Computed values

Calculations on Tl2AgHgCl6 (C2/m, No. 12) with r²SCAN+rVV10 yield a volume of the unit cell (20 atoms) of 550.8 Å³. With SevenNet-0+D3(BJ) (machine-learned potential), we obtain for RbInSbH (P3m1, No. 156) a cell volume of 119.9 Å³ and a number of atoms in the cell of 4. Calculations on Ga2GeTe (I-42d, No. 122) with r2SCAN yield a volume of the unit cell (Z = 4) of 424.3 Å³. With PBEsol, we obtain for Co2ZrSi2 (I4/mmm, No. 139) a unit cell volume of 131.5 Å³ and a number of formula units Z of 2. Calculations on Ni3Pd5 (Im-3m) with r2SCAN yield a unit cell volume of 432.0 Å³, a number of formula units Z of 4 and a volume per atom of 13.50 Å³. With MACE-MPA-0 (machine-learned potential), we obtain for LaIrSi3 (I4mm, No. 107) a unit cell volume of 183.2 Å³ and a number of atoms in the cell of 10. Calculations on SrSn2Se4 (Fdd2, No. 43) with rev-vdW-DF2 (remark: it relaxed far from the starting structure) yield a unit-cell volume (Z = 32) of 6700 Å³. With r2SCAN, we obtain for BaPdSi (P213, No. 198) a unit-cell volume (Z = 4) of 301.2 Å³. With PBEsol, we obtain for rock-salt TiN (Fm-3m) a unit cell volume (8 atoms) of 74.34 Å³. With PBEsol, we obtain for K4HgAs2 (R-3m, No. 166) a unit cell volume (hexagonal axes) of 783.4 Å³ and a number of atoms in the cell of 21. With HSE03, we obtain for Ta2MoO6 (P-31m) a volume of the unit cell (9 atoms) of 106.4 Å³ and a volume per atom of 11.83 Å³. Calculations on ordered PbSe0.5S0.5 (P4/mmm, No. 123) with PBEsol yield a cell volume V (4 atoms) of 108.4 Å³ and a volume per atom of 27.09 Å³. Calculations on Sn2Ge3Pb3 (Pm) with PBE yield a unit-cell volume (8 atoms) of 273.8 Å³ and a volume per atom of 34.22 Å³. With PBEsol, we obtain for Sc2MnNi3 (Cmmm) a conventional cell volume (Z = 2) of 167.3 Å³. Calculations on Hf2NbGe (P4/mmm) with HSE06 yield a unit-cell volume of 76.15 Å³ and a number of atoms in the cell of 4. With PET-MAD-S 1.6+D3(BJ) (machine-learned potential), we obtain for beta-KBiS2 a conventional cell volume (hexagonal axes) of 321.8 Å³, a number of atoms in the cell of 12 and a volume per atom of 26.81 Å³. With PBEsol, we obtain for SmAgO3 (Pm-3m, No. 221) a unit-cell volume of 63.73 Å³ and a number of atoms in the cell of 5. Calculations on FeV2O6 (Pnnm, No. 58) with r2SCAN yield a conventional cell volume of 179.6 Å³, a number of atoms in the cell of 18 and a volume per atom of 9.980 Å³. With r2SCAN, we obtain for Ba5Mo4O15 (P-3m1, No. 164) a cell volume V (Z = 1) of 331.0 Å³. Calculations on LaPd2P2 (Fmmm, No. 69) with vdW-DF-cx yield a conventional cell volume of 345.2 Å³ and a number of formula units Z of 4. With MACE-MPA-0 (machine-learned potential), we obtain for Y3As2PO12 (C222, No. 21) a unit cell volume of 813.3 Å³ and a number of formula units Z of 2. With PBEsol, we obtain for ScInSe2 (P63/mmc, No. 194) a volume of the conventional unit cell of 192.8 Å³, a number of formula units Z of 2 and a volume per atom of 24.10 Å³. Calculations on NiAg2 (I4/mmm, No. 139) with EAM (force field) yield a conventional cell volume (6 atoms) of 92.77 Å³. With PBEsol, we obtain for La2Si2O7 (C2/m) a unit cell volume (22 atoms) of 320.0 Å³. Calculations on Mn2Co4PbSb (P4/mmm, No. 123) with PBEsol yield a conventional cell volume (Z = 1) of 106.2 Å³. Calculations on SrLaMgFeO6 (R3) with r²SCAN+rVV10 yield a conventional cell volume (hexagonal axes, 30 atoms) of 339.6 Å³. With r2SCAN, we obtain for NaLaAu2As2 (Pnnm) a unit cell volume of 277.4 Å³ and a number of atoms in the cell of 12. Calculations on In2AlGaSbAs3 (R3m) with PBE yield a unit cell volume (hexagonal axes, 24 atoms) of 679.1 Å³ and a volume per atom of 28.30 Å³. Calculations on TaNbMoS5Se (P1) with r²SCAN+D3(BJ)-ATM yield a volume of the unit cell of 175.2 Å³ and a number of formula units Z of 1. With MACE-MPA-0 (machine-learned potential), we obtain for ZrCoGe (Pnma, No. 62) a unit-cell volume of 187.9 Å³ and a number of atoms in the cell of 12. Calculations on Ag10PtAu (Fmmm, No. 69) with HSE06 yield a unit-cell volume (48 atoms) of 834.5 Å³. Calculations on Sn3SiSe5O3 (C2, No. 5) with PBEsol yield a volume of the unit cell of 560.2 Å³, a number of formula units Z of 2 and a volume per atom of 23.34 Å³.